Q: What does r2SCAN+rVV10 give for UOI₃ (space group C2/m)?
A: The I 5p PDOS per atom integrated over occupied states is 5.1 and the centroid of the occupied I 5p PDOS (E_VBM = 0) is -1.59 eV.

Q: What does r²SCAN give for Cu2Mg11O13 (space group C2/m)?
A: The Cu 3d PDOS per atom integrated over occupied states is 9.3, the centroid of the occupied Cu 3d PDOS (E_VBM = 0) is -2.28 eV, the O 2p PDOS per atom integrated over occupied states is 5.5 and the centroid of the occupied O 2p PDOS (E_VBM = 0) is -3.31 eV.

Q: What does r2SCAN+rVV10 give for wurtzite mercury selenide?
A: The Hg 5d PDOS per atom integrated over occupied states is 10, the occupied Hg 5d band center relative to the Fermi level is -6.68 eV, the Se 4p PDOS per atom integrated over occupied states is 5.0 and the occupied Se 4p band center relative to the Fermi level is -2.61 eV.

Q: What does r²SCAN give for Mg₂PdGa₃ (space group Pmm2)?
A: The Pd 4d PDOS per atom integrated over occupied states is 9.4, the occupied Pd 4d band center relative to the Fermi level is -3.56 eV, the Ga 4s PDOS per atom integrated over occupied states is 1.2, the occupied Ga 4s band center relative to the Fermi level is -6.63 eV, the Ga 4p PDOS per atom integrated over occupied states is 2.6 and the occupied Ga 4p band center relative to the Fermi level is -3.55 eV.

Q: What does r²SCAN give for MgRhPtSn (space group I4̄m2)?
A: The Sn 5p PDOS per atom integrated over occupied states is 3.0 and the occupied Sn 5p band center relative to the Fermi level is -4.56 eV.

Task: estimate the r²SCAN result for YUPt₆ (space group P4/mmm).
Answer: Pt 5d PDOS per atom integrated over occupied states 8.9 and occupied Pt 5d band center relative to the Fermi level -3.31 eV

Q: What does r2SCAN+U give for CeMoO₄Cl (space group Pc)?
A: The Ce 5d PDOS per atom integrated over occupied states is 1.1, the centroid of the occupied Ce 5d PDOS (E_VBM = 0) is -4.65 eV, the Ce 4f PDOS per atom integrated over occupied states is 1.2, the centroid of the occupied Ce 4f PDOS (E_VBM = 0) is -0.27 eV, the Mo 4d PDOS per atom integrated over occupied states is 3.3 and the centroid of the occupied Mo 4d PDOS (E_VBM = 0) is -6.13 eV.

Task: estimate the r²SCAN result for SrMg3Pt2 (space group C2/m).
Answer: Pt 5d PDOS per atom integrated over occupied states 9.5 and occupied Pt 5d band center relative to the Fermi level -3.16 eV

Q: What does r²SCAN give for Er₄Os₇Ge₆ (space group Im3̄m)?
A: The Ge 4p PDOS per atom integrated over occupied states is 2.8 and the occupied Ge 4p band center relative to the Fermi level is -3.46 eV.

Q: What does r2SCAN+rVV10 give for Cd(O2)Cl2 (space group C2/m)?
A: The Cd 4d PDOS per atom integrated over occupied states is 10, the centroid of the occupied Cd 4d PDOS (E_VBM = 0) is -7.24 eV, the Cl 3p PDOS per atom integrated over occupied states is 5.6, the centroid of the occupied Cl 3p PDOS (E_VBM = 0) is -2.21 eV, the O 2p PDOS per atom integrated over occupied states is 3.7 and the centroid of the occupied O 2p PDOS (E_VBM = 0) is -4.55 eV.

Q: What does r2SCAN+U give for CsBaPuCl₆ (space group P3̄1c)?
A: The Cs 5p PDOS per atom integrated over occupied states is 6.0, the centroid of the occupied Cs 5p PDOS (E_VBM = 0) is -7.49 eV, the Ba 5p PDOS per atom integrated over occupied states is 6.0, the centroid of the occupied Ba 5p PDOS (E_VBM = 0) is -12.11 eV, the Pu 6d PDOS per atom integrated over occupied states is 1.8 and the Pu 5f PDOS per atom integrated over occupied states is 5.2.

Task: estimate the r²SCAN result for La₂Fe₂Ni₁₅ (space group R3̄m).
Answer: La 5d PDOS per atom integrated over occupied states 2.5, occupied La 5d band center relative to the Fermi level -2.92 eV, La 4f PDOS per atom integrated over occupied states 0.2, occupied La 4f band center relative to the Fermi level -1.91 eV, Fe 3d PDOS per atom integrated over occupied states 6.6 and occupied Fe 3d band center relative to the Fermi level -3.28 eV

Q: What does r2SCAN+rVV10 give for C₁₂H₁₈O₂S (space group P1̄)?
A: The S 3p PDOS per atom integrated over occupied states is 4.0 and the centroid of the occupied S 3p PDOS (E_VBM = 0) is -2.23 eV.

Task: estimate the r²SCAN result for KSrIrH₆ (space group F4̄3m).
Answer: K 3p PDOS per atom integrated over occupied states 6.0, centroid of the occupied K 3p PDOS (E_VBM = 0) -11.73 eV, Ir 5d PDOS per atom integrated over occupied states 8.2, centroid of the occupied Ir 5d PDOS (E_VBM = 0) -0.96 eV, H 1s PDOS per atom integrated over occupied states 1.3 and centroid of the occupied H 1s PDOS (E_VBM = 0) -2.08 eV

Q: What does r2SCAN+U give for ScSnMoO₆ (space group P4₂nm)?
A: The Mo 4d PDOS per atom integrated over occupied states is 3.4, the centroid of the occupied Mo 4d PDOS (E_VBM = 0) is -4.05 eV, the O 2p PDOS per atom integrated over occupied states is 4.9 and the centroid of the occupied O 2p PDOS (E_VBM = 0) is -3.00 eV.

Q: What does r²SCAN give for LaYPdAu (space group Amm2)?
A: The Pd 4d PDOS per atom integrated over occupied states is 9.3, the occupied Pd 4d band center relative to the Fermi level is -3.26 eV, the Au 5d PDOS per atom integrated over occupied states is 9.5 and the occupied Au 5d band center relative to the Fermi level is -5.34 eV.